DFT results

crystal & symmetry & system & method & result \\
\hline
β-MoGe2 & I4/mmm & -0.8% uniaxial strain along [110] & LDA (VWN) & electronic DOS in a window of about ±0.2 eV centered on the Fermi energy 0.255 states/eV per atom; ⟨v$_F$⟩ 3.899 10⁵ m/s \\
EuIrGe2 & R-3m & - & PBEsol+SOC & electronic DOS in a window of about ±0.2 eV centered on the Fermi energy 1.263 states/eV per atom; largest local magnetic moment (spin contribution) 6.383 Bohr magnetons; magnitude of the largest atomic orbital magnetic moment 0.447 Bohr magnetons \\
Pb1 Se6 Ti1 Zr1 & R3, no. 146 & - & r2SCAN+rVV10 & electronic DOS in a window of about ±0.2 eV centered on the Fermi energy 0.637 states/eV per atom \\
Fe1 Ru1 Y2 Zn1 & Imm2, no. 44 & - & HSEsol & electronic DOS in a window of about ±0.2 eV centered on the Fermi energy 0.445 states/eV per atom; spin polarisation near the Fermi level -0.98 %; largest local magnetic moment (spin contribution) 2.905 Bohr magnetons \\
TiCu & Pmma & - & LDA & electronic DOS in a window of about ±0.2 eV centered on the Fermi energy 1.354 states/eV per atom; ⟨v$_F$⟩ 2.023 10⁵ m/s; spin polarisation near the Fermi level 3.42 %; largest local magnetic moment (spin contribution) 0.137 Bohr magnetons \\
B1 Ni1 Rh2 Sc1 & P4/mmm, no. 123 & - & LDA & electronic DOS in a window of about ±0.2 eV centered on the Fermi energy 0.055 states/eV per atom \\
Mn2SnGe & I4mm & +1% biaxial strain in the (001) plane & r2SCAN & electronic DOS in a window of about ±0.2 eV centered on the Fermi energy 0.680 states/eV per atom; ⟨v$_F$⟩ 1.315 10⁵ m/s; elastic strain energy 2.542 meV atom⁻¹; average in-plane normal stress (+ tensile, − compressive) 2.629 GPa \\
Al3 Ir2 Mg1 & P4/mmm, no. 123 & - & WC & electronic DOS in a window of about ±0.2 eV centered on the Fermi energy 0.300 states/eV per atom \\
Ti4RuAu & P4/mmm & - & vdW-DF-cx & electronic DOS in a window of about ±0.2 eV centered on the Fermi energy 0.620 states/eV per atom \\
Co2 Ga3 Pt1 & P4/mmm, no. 123 & - & PBEsol & electronic DOS in a window of about ±0.2 eV centered on the Fermi energy 0.345 states/eV per atom \\
NbSn & I4/mmm & +0.8% uniaxial strain along [001] & r2SCAN & electronic DOS in a window of about ±0.2 eV centered on the Fermi energy 0.675 states/eV per atom; ⟨v$_F$⟩ 3.629 10⁵ m/s; elastic strain energy 0.687 meV atom⁻¹; σ (uniaxial, tension positive) 1.345 GPa \\
Ag3 Zr2 & I4/mmm, no. 139 & - & HSE06 & electronic DOS in a window of about ±0.2 eV centered on the Fermi energy 0.428 states/eV per atom \\